{"compound": "Sn2ZrSe6", "space_group": "R-3", "system": "nanosheet, thickness of 3 layers", "method": "DFT-r2SCAN", "surface ionization energy [eV]": 6.4}
{"compound": "AlGa2Cu3O6", "space_group": "P6_3/mcm", "method": "r2SCAN+U", "volume [Å³/atom]": 11}
{"compound": "Sc4CuAu2Ga", "space_group": "R-3m", "method": "DFT-r2SCAN", "unscreened plasma energy of free electrons [eV]": 4.65, "least unscreened plasma energy over polarisations [eV]": 4.55, "lowest plasmon [eV]": 12.82, "sunlight absorbed by an opaque piece [%]": 47, "daylight through a 10 nm film [%]": 39, "width of hyperbolic range [eV]": 0.00}
{"compound": "monoclinic ZrO2", "space_group": "P21/c", "system": "Al on Zr's site next to Y on Zr's site", "method": "DFT-r2SCAN", "remark": "the host may rearrange around Al_Zr–Y_Zr(0); the host may rearrange around Al_Zr(+1)", "binding energy (positive if they attract) (Al_Zr(+1) + Y_Zr(-1) → Al_Zr–Y_Zr(0)) [eV]": 1.27}
{"compound": "VKCsS3", "space_group": "C2/m", "method": "DFT-HSE06", "calculated least direct gap [eV]": 2.14, "calculated band gap with spin-orbit coupling [eV]": 1.98}
{"compound": "RuSbO4", "space_group": "I41md", "system": "at 600 K", "method": "DFT-r2SCAN", "lattice thermal conductivity (a) [W/(m K)]": 16, "lattice thermal conductivity (b) [W/(m K)]": 16, "lattice thermal conductivity (c) [W/(m K)]": 23}
{"compound": "In2BiSbS6", "space_group": "Pmn21", "system": "-0.75% biaxial strain in the (100) plane", "method": "RS-DDH", "calculated band gap [eV]": 2.3}
{"compound": "PbVO3Cl", "space_group": "Pnma", "system": "holes", "method": "r2SCAN + spin-orbit coupling", "Seebeck coefficient at 600 K (doping 1e+18 per cm³) [μV/K]": 789, "Seebeck coefficient at 600 K (doping 1e+19 per cm³) [μV/K]": 591, "Seebeck coefficient at 600 K (doping 1e+20 per cm³) [μV/K]": 393, "Seebeck coefficient at 600 K (doping 1e+21 per cm³) [μV/K]": 197}
{"compound": "NbMnSr2O6", "space_group": "I4/m", "method": "r2SCAN+U", "elastic constant (C16) [GPa]": 7.5}
{"compound": "PdSiS", "space_group": "Pca2_1", "method": "DFT-r2SCAN", "energy above hull [meV/atom]": 154, "cohesive energy [eV/atom]": 4.47, "density [g/cm³]": 5.61}
{"compound": "Hf2SbTe2", "space_group": "P21/m", "method": "r2SCAN+rVV10", "electrons per atom (filled shells, Hf 5d)": 3.0, "band centre from the Fermi level (filled shells, Hf 5d) [eV]": -2.97, "electrons per atom (filled shells, Sb 5s)": 1.6, "band centre from the Fermi level (filled shells, Sb 5s) [eV]": -9.78, "electrons per atom (filled shells, Sb 5p)": 3.7, "band centre from the Fermi level (filled shells, Sb 5p) [eV]": -2.95}
{"compound": "Mn3Fe", "space_group": "Cmmm", "method": "DFT-r2SCAN", "nearest neighbours (Fe–Fe) [Å]": 2.67, "nearest neighbours (Mn–Mn) [Å]": 2.67}
{"compound": "K3Ta2AsS11", "space_group": "Cc", "system": "(010) surface, ending in half a plane of K over S, half a plane of K and S", "method": "DFT-r2SCAN", "surface energy [J/m2]": 0.2}
{"compound": "Mn6RuPt", "space_group": "P4/mmm", "method": "DFT-r2SCAN", "nearest neighbours (Mn–Mn) [Å]": 2.70, "nearest neighbours (Mn–Pt) [Å]": 2.70, "nearest neighbours (Mn–Ru) [Å]": 2.70}
{"compound": "Cr2W3", "space_group": "P4/mmm", "method": "PET-OMat-S (machine-learned potential)", "bulk modulus [GPa]": 272}
{"compound": "YPtSb(110) on GaAs(110)", "method": "r2SCAN+rVV10", "work of separation [J/m²]": 1.19, "shortest distance across [Å]": 2.48, "interface dipole [eV]": -0.666}
{"compound": "NiCuRh8", "space_group": "P4/mmm", "method": "DFT-r2SCAN", "volume [Å³/atom]": 13}
{"compound": "ordered NiGe0.5Si0.5", "space_group": "Pmmn", "method": "DFT-r2SCAN", "formation energy [eV/atom]": -0.3}
{"compound": "Mo2La2Si2C", "space_group": "C2/m", "method": "DFT-r2SCAN", "remark": "metallic, and in good metals electrons carry most of the heat", "bulk over shear modulus": 1.85, "longitudinal sound speed [km/s]": 5.45, "transverse sound speed [km/s]": 3.06, "mean sound speed [km/s]": 3.40, "Debye temperature [K]": 376, "minimum lattice thermal conductivity [W/(m K)]": 0.89}
{"compound": "Ga2Ba3", "space_group": "C2/c", "method": "DFT-r2SCAN", "shear modulus [GPa]": 8.0, "Young's modulus [GPa]": 21.4, "Poisson ratio": 0.34, "density [g/cm³]": 4.96, "hydrostatic bulk modulus [GPa]": 21.7, "universal anisotropy index": 6.2}
{"compound": "TlAsBr3", "space_group": "C2/m", "method": "r2SCAN+rVV10 shifted to the HSE06 gap", "refractive index at long wavelengths": 2.15, "electronic permittivity": 4.64, "refractive index at 589 nm": 2.30, "birefringence at long wavelengths": 0.281, "birefringence at 589 nm": 0.362, "Abbe number": 8.9}
{"compound": "ordered HfI0.5Cl0.5Br2", "space_group": "Pm", "method": "rVV10", "lowest optical phonon at the zone centre (negative if imaginary) [cm⁻¹]": 48.28}
{"compound": "Ag2CuO4", "space_group": "P-1", "method": "r2SCAN+U", "shear modulus [GPa]": 24, "Young's modulus [GPa]": 66}
{"compound": "TlGaSe2", "space_group": "I4/mcm", "observed": "TlGaSe2 (C2/c): static permittivity = 16 (single crystal, along c, approximate, weakly dependent on temperature and frequency)", "method": "r2SCAN and r2SCAN+rVV10", "static dielectric constant": 30}